formula & symmetry & functional & result \\
\hline
spinel LiV$_{2}$O$_{4}$ & - & r2SCAN & unit cell volume 553.3 Å³; number of atoms in the cell 56 \\
HfWO$_{4}$ & Pmn2$_{1}$, orthorhombic & r2SCAN & unit cell volume (Z = 2) 143.1 Å³ \\
MnGa4 & Im-3m & PET-OMat-S (machine-learned potential) & unit cell volume (Z = 2) 176.6 Å³; volume per atom 17.66 Å³ \\
C$_{9}$H$_{8}$BrIOSe & P2$_{1}$, monoclinic & r²SCAN+rVV10 & cell volume V 546.0 Å³; number of formula units Z 2; volume per atom 13.00 Å³ \\
ZrW$_{3}$TiC$_{5}$ & R3m, rhombohedral & PBEsol & unit-cell volume (hexagonal axes, 30 atoms) 319.0 Å³ \\
Al$_{2}$GeSiO$_{7}$ & Cm, monoclinic & WC & cell volume V 231.9 Å³; number of formula units Z 2; volume per atom 10.54 Å³ \\
hexagonal gallium monotelluride & P6$_{3}$/mmc, hexagonal & PBEsol+D3(BJ) & unit-cell volume 224.5 Å³; number of atoms in the cell 8 \\
TaCuGeSi & P4/nmm, tetragonal & MS-B86bl & volume of the unit cell 115.2 Å³; number of atoms in the cell 8 \\